## ScIn3O6 [Ia-3]
r2SCAN meta-GGA results
unit-cell volume (Z = 8): 1028 Å³

## LiRh<sub>3</sub>O<sub>6</sub> [Pnma]
r2SCAN meta-GGA results
unit-cell volume: 427.2 Å³
number of atoms in the cell: 40

## InAs [R3m]
DFT (PBE) results
unit-cell volume (hexagonal axes): 1465 Å³
number of atoms in the cell: 60

## MnP-type PdSi [Pnma]
PET-OMat-S (machine-learned potential) results
unit-cell volume: 120.4 Å³
number of atoms in the cell: 8